Computed values

CdZnNI (R3m); PET-OMat-S (machine-learned potential); unit cell volume (hexagonal axes) 233.9 Å³; number of formula units Z 3; volume per atom 19.49 Å³
PbSnPSb (R3m); revPBE+D3(BJ); cell volume (hexagonal axes) 427.7 Å³; number of formula units Z 3; volume per atom 35.64 Å³
strontium platinum gold phosphide (Sr2PtAuP2) (P-6m2); r²SCAN; cell volume V 135.4 Å³; number of atoms in the cell 6; volume per atom 22.56 Å³
cesium lithium lutetium bromide (Cs2LiLuBr6) (Fm-3m); r²SCAN+rVV10; conventional cell volume (Z = 4) 1287 Å³; volume per atom 32.18 Å³
nickel iron selenide (Ni2FeSe4) (C2/m); r²SCAN; cell volume V 249.9 Å³; number of formula units Z 2
SrZnSb2 (P4/nmm); GGA-PBEsol; unit cell volume (8 atoms) 213.1 Å³; volume per atom 26.64 Å³
Cu2SbTe2 (Pnma); r²SCAN; conventional cell volume 537.0 Å³; number of formula units Z 4
SnGe2SiO8 (Immm); GGA-PBEsol; unit cell volume (24 atoms) 233.5 Å³; volume per atom 9.730 Å³
nickel indium tin sulfide (Ni3InSnS2) (R-3m); HISS; cell volume (hexagonal axes) 333.0 Å³; number of formula units Z 3
Ir2Cu3Al3 intermetallic (P-62m); r²SCAN; unit cell volume (Z = 1) 110.2 Å³
VMnFe5Co intermetallic (C2/m); r²SCAN; unit-cell volume 190.2 Å³; number of atoms in the cell 16
BaAl2PtAu intermetallic (I4mm); r²SCAN; conventional cell volume 225.2 Å³; number of atoms in the cell 10
nickel tin oxide (NiSn2O5) (Pmn21); r²SCAN+U+rVV10; volume of the unit cell 365.8 Å³; number of formula units Z 4
barium aluminum zirconium oxide (BaAl2ZrO6) (P4/mmm); r²SCAN; unit cell volume (10 atoms) 104.6 Å³; volume per atom 10.46 Å³
Zr2N (P42/mnm); PET-OMAD-S (machine-learned potential); cell volume V (Z = 2) 94.00 Å³
cadmium telluride (CdTe) (Pa-3); HSE06+D3; unit cell volume (16 atoms) 481.9 Å³; volume per atom 30.12 Å³
Pd3Cu2AgIn2 intermetallic (R3m); HSE; unit-cell volume (hexagonal axes) 381.3 Å³; number of atoms in the cell 24
Sc8AsP5S2 (Immm); HSE; conventional cell volume 594.0 Å³; number of formula units Z 2
monoclinic Ba2BiTaO6; GGA-PBEsol; cell volume (Z = 2) 310.7 Å³
CsSbO2 (C2/c); r²SCAN+rVV10; unit cell volume (Z = 4) 369.1 Å³
TiSn3S8 (P2/m); r²SCAN+D3(BJ); unit-cell volume (Z = 1) 265.8 Å³
lead yttrium copper selenide (PbYCuSe3) (Cmcm); r²SCAN; unit-cell volume (Z = 4) 583.0 Å³
vanadium gallium antimonide (V6GaSb) (Pm-3); HSE; cell volume V 112.0 Å³; number of formula units Z 1
Ta5W4Al intermetallic (P4/mmm); r²SCAN; conventional cell volume (10 atoms) 167.9 Å³
potassium platinum sulfide (KPt2S3) (R-3m); GGA-PBE; conventional cell volume (hexagonal axes) 867.2 Å³; number of formula units Z 6
ZrTaSiN (R3m); DFT-LDA; unit-cell volume (hexagonal axes) 169.3 Å³; number of atoms in the cell 12
In2GaAlSb3As (P1); r²SCAN; unit-cell volume 241.9 Å³; number of atoms in the cell 8
MnSn2 intermetallic (Fddd); r²SCAN (remark: not the ground state; doubtful); volume of the conventional unit cell (48 atoms) 1033 Å³
cubic BaSi2; SG4; unit cell volume 292.7 Å³; number of atoms in the cell 12
CoNiSi2 (P21); PET-OMAD-S (machine-learned potential); volume of the conventional unit cell (8 atoms) 86.33 Å³
calcium silver oxide (CaAg3O4) (Pm-3n); r²SCAN; conventional cell volume 213.9 Å³; number of formula units Z 2
Pd3Al intermetallic (Pm-3m); EAM (force field); volume of the unit cell 60.63 Å³; number of atoms in the cell 4; volume per atom 15.16 Å³